Computed values

| compound | space group | functional | result |
|---|---|---|---|
| Cr<sub>2</sub>Nb<sub>2</sub>VN<sub>5</sub> | Imm2 | GGA-PBEsol | conventional cell volume (20 atoms) 186.7 Å³ |
| AlGa<sub>2</sub>InSb<sub>4</sub> | R3m | SevenNet-0 (machine-learned potential) | conventional cell volume (hexagonal axes) 760.9 Å³; number of formula units Z 3 |
| monazite-type SrSeO<sub>4</sub> | - | r²SCAN | cell volume (24 atoms) 349.7 Å³ |
| Mg<sub>6</sub>Ca<sub>3</sub>Sr<sub>2</sub>Ba | C2/m | TM | conventional cell volume 804.8 Å³; number of atoms in the cell 24 |
| Ba3ZrNb2O9 | Cmmm | GGA-PBEsol | unit cell volume 415.9 Å³; number of formula units Z 2 |
| Al<sub>3</sub>CoCu<sub>2</sub> | P4/mmm | PET-OMat-S (machine-learned potential) | unit-cell volume 75.96 Å³; number of formula units Z 1 |
| Sn<sub>2</sub>Cr | P6<sub>2</sub>22 | GGA-PBEsol | volume of the unit cell (Z = 3) 176.2 Å³ |
| HfO<sub>2</sub> | P4<sub>2</sub>/nmc | GGA-PBE | cell volume (6 atoms) 68.12 Å³ |
| ordered Ba<sub>0.5</sub>Ca<sub>0.5</sub>Eu<sub>2</sub> | P4/mmm | r²SCAN | cell volume V (6 atoms) 282.5 Å³ |
| CdBeTe2 | I-42d | r²SCAN | cell volume (16 atoms) 450.9 Å³ |
| Al<sub>6</sub>Ti<sub>2</sub>Y | P6/mmm | MACE-MPA-0 (machine-learned potential) | unit cell volume (9 atoms) 156.2 Å³ |
| In<sub>2</sub>LiPS<sub>2</sub> | I-4m2 | PET-OMat-S (machine-learned potential) | cell volume 292.5 Å³; number of atoms in the cell 12; volume per atom 24.37 Å³ |